Computed values

Crystal & Symmetry & Theory & Result \\
\hline
Cr$_{2}$Ga$_{4}$O$_{9}$ & P$\bar{3}$c1 & r2SCAN+U & mean on site force constant (Ga) 273 N/m; mean on site force constant (Cr) 381 N/m; mean on site force constant (O) 245 N/m \\
ordered ZnTe$_{0.8}$Se$_{0.2}$ & P3m1 & r2SCAN+rVV10 & mean on site force constant (Zn) 91 N/m; mean on site force constant (Te) 131 N/m; mean on site force constant (Se) 109 N/m \\
La$_{3}$BO$_{3}$N$_{2}$ & Pnma & r2SCAN & mean on site force constant (La) 191 N/m; mean on site force constant (B) 493 N/m; mean on site force constant (O) 152 N/m; mean on site force constant (N) 259 N/m \\
NiCoFeF6 & P42nm & r2SCAN+U & mean on site force constant (Ni) 230 N/m; mean on site force constant (Co) 210 N/m; mean on site force constant (Fe) 196 N/m; mean on site force constant (F) 118 N/m \\